DFT results

Task: estimate the Boltzmann equation in r²SCAN+rVV10 result for RaCu₂SnTe₄ [P3₁21, trigonal] (temperature: 300).
Answer: average lattice thermal conductivity at 300 K from the Boltzmann transport equation with r2SCAN 0.77 W/(m·K), lowest directional κ_L at 300 K (r2SCAN, phonon BTE) 0.75 W/(m·K), ratio of maximum to minimum directional lattice thermal conductivity at 300 K from the Boltzmann transport equation with the r2SCAN functional 1.09, mean ratio of phonon line width to phonon frequency at 300 K (DFT-BTE, r2SCAN) 3.36 % and wave-like tunneling fraction of the lattice thermal conductivity at 300 K from the Boltzmann transport equation with r2SCAN 18.06 %

Task: estimate the r2SCAN meta-GGA result for Zn2(TeO3)F2 [Pnma].
Answer: largest phonon frequency in the Brillouin zone 809 1/cm, average phonon frequency ⟨ω⟩ 296 1/cm, Debye temperature from the mean phonon frequency 568 K, largest phonon band gap 114 1/cm, zero-point energy (ZPE) 55.1 meV atom⁻¹ and specific heat at constant volume at 298 K 0.477 J g⁻¹ K⁻¹

Q: What does r²SCAN+U+rVV10 shifted to the HSE06 gap give for VO(H2PO2)2·H2O [C2/c]?
A: The n_∞ is 1.70, the electronic dielectric constant is 2.88, the n(589 nm) is 1.72, the zero-frequency electronic birefringence Δn(0) is 0.140, the birefringence (λ = 589 nm) is 0.149 and the Abbe number V_d is 49.

Q: What does r²SCAN+rVV10 with HSE06 band edges give for the Snᵢ defect in MgSnSb₂ [I4̄2d, tetragonal] (remark: further charges may be stable)?
A: The ε(+2/+1) − E_v is 0.50 eV, the E_c − ε(+2/+1) is 0.53 eV, the ε(+1/0) − E_v is 0.65 eV and the E_c − ε(+1/0) is 0.37 eV.